DFT results

| crystal | space group | system | theory | remark | result | experiment |
|---|---|---|---|---|---|---|
| MnNpTiO6 | P-31c | - | r²SCAN+U shifted to the HSE06 gap | - | direct absorption onset at α = 1 μm⁻¹ 2.75 eV; computed absorption threshold measured from the band-gap energy 0.11 eV; direct absorption onset at α = 10 μm⁻¹ 2.92 eV; direct absorption coefficient at 589 nm 0.00 per μm; ideal solar cell efficiency η (thickness L = 0.5 μm, direct absorption) 7.4 % | - |
| rhombohedral lithium molybdenum oxide Li3MoO5 | R-3m | - | r²SCAN+rVV10 | - | total magnetic moment per atom 0.0 Bohr magnetons per atom | - |
| rhombohedral yttrium iron chloride Y7FeCl12 | R-3 | - | r²SCAN+rVV10 | - | electron effective mass mn* (density of states) 8.1 m_0; effective conduction band density of states (300 K) 5.8e+20 per cm³; energy separation to the next conduction band of the same spin 0.01 eV; effective mass (holes) 2.1 m_0; hole density-of-states effective mass 2.1 m_0; effective density of states at the valence band edge at 300 K 7.7e+19 per cm³ | - |
| CsVP2S7 | C2 | - | r²SCAN shifted to the HSE06 gap | - | n(0) 2.14; electronic contribution to the dielectric constant 4.57; real part of the complex refractive index at 589 nm 2.23; long-wavelength Δn 0.180; birefringence at a wavelength of 589 nm 0.238; direct absorption onset at α = 1 μm⁻¹ 2.51 eV | - |
| ZrOS | P213 | - | HSE06 | - | computed Eg^dir 4.24 eV; computed electronic band gap Eg with SOC included 3.49 eV | - |
| HgI2 | Cmc21 | - | r²SCAN+rVV10 | - | energy above the hull (EAH) 0.0 meV per atom; cohesive energy Ec 1.55 eV per atom; D_calc 6.41 g/cm^3; spin-orbit-corrected formation energy per atom -0.325 eV per atom | density = 6.094 g/cm³ (β (yellow, orthorhombic)), formation enthalpy = -0.3555 eV/atom (yellow, 298 K); HgI2 (P42/nmc): cohesive energy = 91.1 kcal/mol, or 1.32 eV per atom (298 K) |
| tetragonal intermetallic Sc4HfAg | P4/mmm | - | r²SCAN | - | DOS at the Fermi level 1.22 per eV per atom | - |
| GaAs(100)–PdSi interface | - | - | r²SCAN with HSE06 band edges | this method failed a lab check: a barrier's change between two contacts on one III–V crystal; this method failed a lab check: a barrier's change between two nitrides or other such compounds on Si or Ge | Schottky barrier Φn 0.731 eV; Schottky barrier Φp 0.494 eV | - |
| HfTiN2 | P4/mmm | - | r²SCAN | - | mean linear expansion coefficient α at 1000 K 8.9 10⁻⁶/K; mean linear expansion coefficient α at 1300 K 9.0 10⁻⁶/K | - |
| tetragonal silver zinc aluminum sulfide AgZn2AlS4 | I-42m | on the lattice of NaZn2AlS4 | r²SCAN | without LO-TO splitting | top zone-centre optical mode 424 1/cm | - |
| beta-silicon nitride | - | Ti_Si–Mg_Si center | r²SCAN | the host may rearrange around Mg_Si–Ti_Si(+1) | donor level (+/0) above Ev -0.17 eV | - |
| tetragonal intermetallic MgHfIn2 | P4/mmm | - | r²SCAN | - | reflectance at 450 nm 64 %; reflectance at 550 nm 58 %; reflectance at 633 nm 57 %; reflectance at 650 nm 56 % | - |
| triclinic niobium pentoxide (Nb2O5) | P1 | - | r²SCAN | - | computed Eg 2.1 eV | Nb2O5 (amorphous): band gap = 3.4 eV |
| tetragonal calcium tin antimonide Ca5Sn2Sb | I4/mcm | - | r²SCAN | - | average Ca Bader charge 1.32 e; average Sn Bader charge -1.98 e; average Sb Bader charge -2.26 e | - |
| tetragonal CaSF | I4/mmm | - | r²SCAN shifted to the HSE06 gap | - | n(0) 1.90; electronic contribution to the dielectric constant 3.61; real part of the complex refractive index at 589 nm 1.94; long-wavelength Δn 0.166; birefringence at a wavelength of 589 nm 0.179; Abbe number Vd 30 | - |
| orthorhombic sodium gallate (NaGaO2) | Pna21 | Mg_Na | HSE06 | further charges may be stable | donor level (+/0) above Ev 4.53 eV; donor level (+/0) below Ec 0.13 eV | - |
| orthorhombic LaNF2 | Immm | - | r²SCANh | - | computed Eg^dir 2.39 eV; computed electronic band gap Eg with SOC included 2.23 eV; D_calc 3.75 g/cm^3; energy relative to competing phases 268 meV per atom | - |
| monoclinic strontium gallium iodide SrGa2I4 | C2/m | - | r²SCAN+rVV10 | - | electron effective mass mn* (density of states) 0.45 m_0; effective conduction band density of states (300 K) 7.6e+18 per cm³; E_CB2 − E_CB1 0.43 eV; effective mass (holes) 1.1 m_0; hole density-of-states effective mass 1.5 m_0; effective density of states at the valence band edge at 300 K 4.6e+19 per cm³ | - |
| hexagonal ZrSeTe | P63mc | - | rev-vdW-DF2 | - | density of states within about 0.2 eV of the Fermi energy 0.283 states/eV per atom | - |
| tetragonal intermetallic Zr2PdCu3In2 | P-4m2 | - | r²SCAN | - | dip position in the reflection spectrum 500 nm; reflectance at the dip 37 % | - |
| Cu2PO4 | P-1 | - | HSE06 | - | electronic contribution to the dielectric constant 3.73; index of refraction 1.93; optical birefringence 0.211; reflectivity below the band gap 0.101; electronic part of the polarisability (αel) 9.27 Å³ per formula unit | - |
| rhombohedral intermetallic LaPd4CuIn2 | R-3m | In 3d, reference: indium, in space group 139 | r²SCAN | - | XPS binding energy referenced to EF 443.58 eV; XPS binding energy shift -0.32 eV; core-level shift excluding final-state screening -0.40 eV; screening contribution to ΔEB 0.08 eV | - |
| triclinic Ta2N3F | P-1 | - | r²SCAN | - | G 90 GPa; modulus of elasticity in tension 238 GPa | - |
| monoclinic Sr2Pd(OH)8 | P21/c | - | r²SCAN | - | energy above the hull (EAH) 0.0 meV per atom; cohesive energy Ec 4.07 eV per atom; D_calc 3.86 g/cm^3 | - |
| triclinic SnGe3O4 | P1 | +0.75% biaxial strain in the (001) plane | r²SCAN+rVV10 | - | lowest zone-center optical phonon frequency (negative if imaginary) 95.21 1/cm | - |
| monoclinic Rb2AgAs3Se6 | P21/c | Ag_As, site 4e at 0.28 0.09 0.65 | r²SCAN+rVV10 with HSE06 band edges | - | emission FWHM at 300 K for hole capture in charge state -2 0.26 eV | - |
| monoclinic LaInGeS4 | P21 | - | r²SCAN and r²SCAN+rVV10 | - | maximum polar LO phonon wavenumber 417 1/cm | - |
| AgIn2PSe2 | I-4m2 | holes | r²SCAN + spin-orbit coupling | The undoped crystal's own electrons and holes change the coefficient by 10 μV/K or more up to 10¹⁹ per cm³ at 600 K and up to 10¹⁹ at 900 K, and the second set's often at heavier doping and lower temperature too. Those values, of which some even have their sign reversed, hang on the gap, and on giving electrons and holes the same relaxation time. r2SCAN usually makes a gap too narrow. HSE06 gives these bands a gap of 0.81 eV | S at carrier concentration 1e+18 cm⁻³ and T = 300 K 519 μV K⁻¹; S at carrier concentration 1e+19 cm⁻³ and T = 300 K 330 μV K⁻¹; S at carrier concentration 1e+20 cm⁻³ and T = 300 K 166 μV K⁻¹; S at carrier concentration 1e+21 cm⁻³ and T = 300 K 71 μV K⁻¹ | - |
| tetragonal intermetallic Sr3MgZn2 | P4/mmm | - | r²SCAN | - | number of electrons in occupied 3d states per Zn atom 10; occupied Zn 3d band centre relative to EF -7.15 eV | - |
| NaPHSe3 | C2/m | - | r²SCAN shifted to the HSE06 gap | - | refractive index for 589 nm light polarised parallel to the b-axis 2.53; principal index of refraction at λ = 589 nm with vibration direction 42° from c 2.67; n(589 nm) at 16° from the a axis 2.74 | - |
| tetragonal intermetallic KNaZn2Bi2 | P4mm | - | r²SCAN | - | ΔHf -0.3 eV per atom | - |
| monoclinic AsSe2 | C2 | 2D form, 2 layers | LDA | - | electron effective mass 0.53 m_0 | - |